| compound | space group | method | remark | total magnetic moment [μB/formula unit] |
|---|---|---|---|---|
| Na$_{3}$Fe$_{2}$SnO$_{6}$ | #5 | r²SCAN+U | - | 0.00 |
| Ba$_{2}$CoNbO$_{6}$ | #139 | r²SCAN+U | - | 0.00 |
| MnFeHfSi$_{2}$ | #119 | PBEsol | another spin order may be lower | 2.96 |
| Li$_{2}$MnFeAs$_{2}$O$_{8}$ | #26 | PBE+U | not the ground state | 9.00 |
| FeZrBr$_{7}$ | #7 | r²SCAN+U+rVV10 | - | 0.00 |
| Hf$_{2}$TiVN$_{4}$ | #65 | SCAN | doubtful; another spin order may be lower | 1.53 |
| Ca$_{2}$MgNi$_{7}$B$_{2}$ | #166 | r²SCAN | - | 0.00 |
| MnPtSe$_{2}$ | #164 | LDA (VWN) | - | 0.00 |
| Tl$_{3}$Bi$_{3}$VS$_{8}$ | #166 | r²SCAN+rVV10 | - | 1.00 |
| Li(H2S)(SH) | C2/m | rev-vdW-DF2 | - | 0.00 |
| Li$_{6}$Pt$_{7}$Al$_{16}$ | #225 | PBEsol | - | 0.00 |
| BS (boron monosulfide) | #194 | HSE06+D3 | - | 0.00 |